{"formula": "NiV₅", "sg": "Cmmm, #65", "xc": "r2SCAN meta-GGA", "energy above the convex hull [meV/atom]": 47, "cohesive energy of the solid [eV per atom]": 4.73, "total density of states (TDOS) at EF [per eV per atom]": 0.73, "unrenormalised electronic heat capacity coefficient [mJ/(mol K²)]": 10.38, "ρ [g/cc]": 6.79}
{"formula": "HfPdRhZn", "sg": "F-43m, #216", "xc": "r2SCAN meta-GGA", "energy above the convex hull [meV/atom]": 51, "cohesive energy of the solid [eV per atom]": 5.09, "total density of states (TDOS) at EF [per eV per atom]": 0.56, "unrenormalised electronic heat capacity coefficient [mJ/(mol K²)]": 5.28, "ρ [g/cc]": 12.08, "formation energy with SOC [eV per atom]": -0.752}
{"formula": "ScSrZn₄", "sg": "P6/mmm, #191", "xc": "r2SCAN meta-GGA", "energy above the convex hull [meV/atom]": 0.0, "cohesive energy of the solid [eV per atom]": 2.33, "total density of states (TDOS) at EF [per eV per atom]": 0.45, "unrenormalised electronic heat capacity coefficient [mJ/(mol K²)]": 6.42, "ρ [g/cc]": 5.24}
{"formula": "FeGaNi", "sg": "P3m1, #156", "xc": "r2SCAN meta-GGA", "energy above the convex hull [meV/atom]": 43, "cohesive energy of the solid [eV per atom]": 4.28, "total density of states (TDOS) at EF [per eV per atom]": 0.49, "unrenormalised electronic heat capacity coefficient [mJ/(mol K²)]": 3.48, "ρ [g/cc]": 8.58}
{"formula": "L10 CoNi", "sg": "P4/mmm", "case": "started as P4/mmm", "xc": "PBEsol+DMFT", "γ [mJ/(mol K²)]": 40.32}
{"formula": "CCo₂Zn", "sg": "R3m, #160", "xc": "r2SCAN meta-GGA", "energy above the convex hull [meV/atom]": 195, "cohesive energy of the solid [eV per atom]": 4.47, "total density of states (TDOS) at EF [per eV per atom]": 0.49, "unrenormalised electronic heat capacity coefficient [mJ/(mol K²)]": 4.60, "ρ [g/cc]": 7.99}
{"formula": "Au₅Ba₁₂Pt", "sg": "C2/m, #12", "xc": "r2SCAN+rVV10", "energy above the convex hull [meV/atom]": 19, "cohesive energy of the solid [eV per atom]": 3.42, "total density of states (TDOS) at EF [per eV per atom]": 0.79, "unrenormalised electronic heat capacity coefficient [mJ/(mol K²)]": 33.3, "ρ [g/cc]": 5.51, "formation energy with SOC [eV per atom]": -0.527}
{"formula": "AlCu₂S₂Se", "sg": "Cc, #9", "xc": "r2SCAN meta-GGA", "energy above the convex hull [meV/atom]": 29, "cohesive energy of the solid [eV per atom]": 3.99, "total density of states (TDOS) at EF [per eV per atom]": 0.54, "unrenormalised electronic heat capacity coefficient [mJ/(mol K²)]": 7.56, "ρ [g/cc]": 4.31}
{"formula": "F₆PdZn", "sg": "R-3, #148", "xc": "r2SCAN, harmonic", "r2SCAN vibrational entropy at 298 K [J/(mol K)]": 183.2, "r2SCAN frequency of the highest-lying Γ phonon before the LO-TO correction [cm-1]": 582, "r2SCAN imaginary soft-mode frequency (most negative value, 0 if none) [cm-1]": 0, "minimum optical phonon frequency at q = 0 (r2SCAN, imaginary given as negative) [cm-1]": 144, "average phonon frequency (r2SCAN) [cm-1]": 301, "DFT-r2SCAN zero point energy [meV/atom]": 56.0}
{"formula": "AuIr₅S₈", "sg": "F-43m, #216", "xc": "r2SCAN meta-GGA", "energy above the convex hull [meV/atom]": 135, "cohesive energy of the solid [eV per atom]": 4.83, "total density of states (TDOS) at EF [per eV per atom]": 0.40, "unrenormalised electronic heat capacity coefficient [mJ/(mol K²)]": 13.0, "ρ [g/cc]": 9.49, "formation energy with SOC [eV per atom]": -0.355}
{"formula": "La₂Pt₂Sn", "sg": "P4/mbm, #127", "xc": "r2SCAN meta-GGA", "energy above the convex hull [meV/atom]": 15, "cohesive energy of the solid [eV per atom]": 5.69, "total density of states (TDOS) at EF [per eV per atom]": 0.45, "unrenormalised electronic heat capacity coefficient [mJ/(mol K²)]": 5.35, "ρ [g/cc]": 10.55, "formation energy with SOC [eV per atom]": -1.154}
{"formula": "AlNi₂W", "sg": "P4/mmm, #123", "xc": "PBEsol+DMFT", "γ [mJ/(mol K²)]": 9.440}
{"formula": "Pd2Ge", "sg": "Pnma", "xc": "r2SCAN meta-GGA", "energy above the convex hull [meV/atom]": 11, "cohesive energy of the solid [eV per atom]": 4.54, "total density of states (TDOS) at EF [per eV per atom]": 0.19, "unrenormalised electronic heat capacity coefficient [mJ/(mol K²)]": 1.38, "ρ [g/cc]": 10.41, "measured": "Pd2Ge (Fe2P type, P-62m): density 10.69 g/cm³ (X-ray density)"}
{"formula": "Ru₄Sc₅Sn", "sg": "P4/mmm, #123", "xc": "r2SCAN meta-GGA", "energy above the convex hull [meV/atom]": 16, "cohesive energy of the solid [eV per atom]": 5.48, "total density of states (TDOS) at EF [per eV per atom]": 0.44, "unrenormalised electronic heat capacity coefficient [mJ/(mol K²)]": 10.4, "ρ [g/cc]": 7.10, "formation energy with SOC [eV per atom]": -0.619}
{"formula": "LaMg₃Sn₂", "sg": "C2/m, #12", "xc": "r2SCAN meta-GGA", "energy above the convex hull [meV/atom]": 83, "cohesive energy of the solid [eV per atom]": 3.02, "total density of states (TDOS) at EF [per eV per atom]": 0.46, "unrenormalised electronic heat capacity coefficient [mJ/(mol K²)]": 6.48, "ρ [g/cc]": 4.77, "formation energy with SOC [eV per atom]": -0.424}
{"formula": "Zn-substituted CuSn (5 of 10 Cu sites)", "xc": "r2SCAN meta-GGA", "reaction volume change ΔV/V0 (elements → compound) [%]": -0.26, "ΔfH [eV/atom]": -0.0224, "E_hull (compound itself excluded from the hull) [eV/atom]": 0.0378}
{"formula": "GeNi₂Zn₂", "sg": "P-3m1, #164", "case": "(10-10) face, 3.4 Å film", "xc": "PBEsol+DMFT", "γ [mJ/(mol K²)]": 8.620}
{"formula": "PtIrSi", "sg": "F-43m", "xc": "r2SCAN meta-GGA", "lowest zone-centre optic mode frequency (negative when imaginary) [cm-1]": 189.2, "mean linear expansion coefficient α at 300 K [ppm/°C]": 6.321, "Grüneisen parameter at 300 K": 1.962, "Cp at 300 K [J/(mol K)]": 68.61, "entropy (298.15 K) [J/(mol K)]": 88.20}
{"formula": "LaLi₂PaTe₄", "sg": "P2/m, #10", "xc": "r2SCAN+rVV10", "energy above the convex hull [meV/atom]": 51, "cohesive energy of the solid [eV per atom]": 4.33, "total density of states (TDOS) at EF [per eV per atom]": 0.31, "unrenormalised electronic heat capacity coefficient [mJ/(mol K²)]": 5.76, "ρ [g/cc]": 6.16, "formation energy with SOC [eV per atom]": -1.280}
{"formula": "Mg₂Y₁₃", "sg": "P-1, #2", "xc": "r2SCAN meta-GGA", "energy above the convex hull [meV/atom]": 56, "cohesive energy of the solid [eV per atom]": 3.77, "total density of states (TDOS) at EF [per eV per atom]": 0.82, "unrenormalised electronic heat capacity coefficient [mJ/(mol K²)]": 28.9, "ρ [g/cc]": 4.16}
{"formula": "Ir₄Nb₃Ta", "sg": "Pmma, #51", "xc": "r2SCAN meta-GGA", "energy above the convex hull [meV/atom]": 35, "cohesive energy of the solid [eV per atom]": 7.55, "total density of states (TDOS) at EF [per eV per atom]": 0.85, "unrenormalised electronic heat capacity coefficient [mJ/(mol K²)]": 16.00, "ρ [g/cc]": 16.07, "formation energy with SOC [eV per atom]": -0.585}
{"formula": "Co₄Ni", "sg": "Immm, #71", "xc": "PBEsol+DMFT", "γ [mJ/(mol K²)]": 78.15}
{"formula": "Eu2PBr", "sg": "R-3m", "xc": "r2SCAN+rVV10", "energy above the convex hull [meV/atom]": 0.0, "cohesive energy of the solid [eV per atom]": 4.28, "total density of states (TDOS) at EF [per eV per atom]": 0.40, "unrenormalised electronic heat capacity coefficient [mJ/(mol K²)]": 3.72, "ρ [g/cc]": 6.08}
{"formula": "O₈S₂SrZn", "sg": "R-3, #148", "xc": "r2SCAN meta-GGA", "vibrational entropy at 50 K [J/(mol K)]": 18, "vibrational entropy at 100 K [J/(mol K)]": 67, "vibrational entropy at 200 K [J/(mol K)]": 156, "vibrational entropy at 298 K [J/(mol K)]": 228, "vibrational entropy at 600 K [J/(mol K)]": 389, "vibrational entropy at 1000 K [J/(mol K)]": 527}
{"formula": "AgLa₅Sn₂", "sg": "I4/mmm, #139", "xc": "r2SCAN meta-GGA", "energy above the convex hull [meV/atom]": 116, "cohesive energy of the solid [eV per atom]": 4.14, "total density of states (TDOS) at EF [per eV per atom]": 1.02, "unrenormalised electronic heat capacity coefficient [mJ/(mol K²)]": 19.20, "ρ [g/cc]": 7.05, "formation energy with SOC [eV per atom]": -0.507}
{"formula": "BiIn4SnSe8", "sg": "R3m", "xc": "r2SCAN+rVV10", "energy above the convex hull [meV/atom]": 93, "cohesive energy of the solid [eV per atom]": 3.24, "total density of states (TDOS) at EF [per eV per atom]": 0.18, "unrenormalised electronic heat capacity coefficient [mJ/(mol K²)]": 5.9, "ρ [g/cc]": 5.83, "formation energy with SOC [eV per atom]": -0.491}
{"formula": "Co2Pd4As3", "sg": "Amm2", "xc": "r2SCAN meta-GGA", "energy above the convex hull [meV/atom]": 49, "cohesive energy of the solid [eV per atom]": 4.09, "total density of states (TDOS) at EF [per eV per atom]": 0.32, "unrenormalised electronic heat capacity coefficient [mJ/(mol K²)]": 6.75, "ρ [g/cc]": 10.06}
{"formula": "VW₂", "sg": "I4/mmm, #139", "xc": "PBEsol+DMFT", "γ [mJ/(mol K²)]": 3.330}
{"formula": "AlC₂Cr₄Ge", "sg": "P-6m2, #187", "xc": "PBEsol+DMFT at 600 K with a fixed double counting", "relative DMFT spectral weight of the magnetic ions at the poorer gap edge (taken as 0 for no gap or a gap set by a wide band) [%]": 0.00, "electronic heat capacity coefficient by DMFT [mJ/(mol K²)]": 26.368}
{"formula": "Co₄CuSc₃", "sg": "Im-3m, #229", "xc": "a learned potential, quasi-harmonic to first order, at constant pressure, without any electrons' part, on a structure that the potential relaxed and DFT didn't", "Cp at 300 K (MLIP) [J/(mol K)]": 188.8}
{"formula": "Ca₂Rh", "sg": "C2/m, #12", "xc": "r2SCAN meta-GGA", "energy above the convex hull [meV/atom]": 35, "cohesive energy of the solid [eV per atom]": 3.51, "total density of states (TDOS) at EF [per eV per atom]": 0.48, "unrenormalised electronic heat capacity coefficient [mJ/(mol K²)]": 3.36, "ρ [g/cc]": 3.79}
{"formula": "GaNaNi₂", "sg": "P6₃/mmc, #194", "xc": "PBEsol+DMFT", "γ [mJ/(mol K²)]": 7.260}